the study of a defect in HSE06 (on r²SCAN's structures) run on Ca2O8Se3 in No. 2, F_{O} finished: defect's acceptor level by HSE06, above the valence-band top = 2.84 eV, defect's deepest level by HSE06, from the nearer band edge = 2.26 eV, dopant donor level below the conduction-band bottom, by HSE06 = 2.26 eV
the study of a defect in HSE06 (on r²SCAN's structures) run on beta-Li3O4Ta, Mg_{Li} finished: defect's acceptor level by HSE06, above the valence-band top = 5.25 eV
the study of a defect in HSE06 (with r²SCAN's lattice and size correction) run on O12Sc4Ti3 in No. 2, H_{i} finished: defect's acceptor level by HSE06, above the valence-band top = 4.01 eV, defect's deepest level by HSE06, from the nearer band edge = 0.85 eV, interstitial hydrogen's donor level below the conduction-band bottom, by HSE06 = 0.85 eV, formation energy of interstitial H⁺ at the valence-band top, from H2 gas, by HSE06 = -2.07 eV
the study of a defect in HSE06 (with r²SCAN+rVV10's lattice and size correction) run on Pb2Se5 in No. 1, Na_{i} finished: defect's acceptor level by HSE06, above the valence-band top = 0.20 eV, defect's deepest level by HSE06, from the nearer band edge = 0.20 eV